{"compound": "HfN2OZr", "space_group": "I4mm, tetragonal", "method": "r²SCAN", "remark": "signs depend on the cell's orientation", "piezoelectric strain coefficient (d15) [pC/N]": 0.4, "piezoelectric strain coefficient (d31) [pC/N]": 0.0, "piezoelectric strain coefficient (d33) [pC/N]": 0.2}
{"compound": "O4PRbZn", "space_group": "P2_1, monoclinic", "method": "r²SCAN", "remark": "signs depend on the cell's orientation", "piezoelectric strain coefficient (d34) [pC/N]": -3.0, "piezoelectric strain coefficient (d36) [pC/N]": -0.7}
{"compound": "AlN2Sc", "space_group": "Pmc2_1, orthorhombic", "method": "r²SCAN", "remark": "signs depend on the cell's orientation", "piezoelectric strain coefficient (d15) [pC/N]": 1.6, "piezoelectric strain coefficient (d24) [pC/N]": 1.5, "piezoelectric strain coefficient (d31) [pC/N]": 18.3, "piezoelectric strain coefficient (d32) [pC/N]": 30.7, "piezoelectric strain coefficient (d33) [pC/N]": -70.4}
{"compound": "Ag2CdGeTe2Se2", "space_group": "C2", "method": "r2SCAN+rVV10 and r2SCAN", "remark": "signs depend on the cell's orientation", "piezoelectric strain coefficient (d34) [pC/N]": -1.5, "piezoelectric strain coefficient (d36) [pC/N]": -4.1}
{"compound": "Mg2GeSiN4", "space_group": "Pmn21", "method": "r²SCAN", "remark": "signs depend on the cell's orientation", "piezoelectric strain coefficient (d15) [pC/N]": 5.6, "piezoelectric strain coefficient (d24) [pC/N]": 2.6, "piezoelectric strain coefficient (d31) [pC/N]": 1.5, "piezoelectric strain coefficient (d32) [pC/N]": 3.9, "piezoelectric strain coefficient (d33) [pC/N]": -5.7}
{"compound": "BiLuO3", "space_group": "R3c, rhombohedral", "method": "r²SCAN", "remark": "signs depend on the cell's orientation", "piezoelectric strain coefficient (d15) [pC/N]": -137, "piezoelectric strain coefficient (d22) [pC/N]": -57.1, "piezoelectric strain coefficient (d31) [pC/N]": -15.1, "piezoelectric strain coefficient (d33) [pC/N]": -19.9}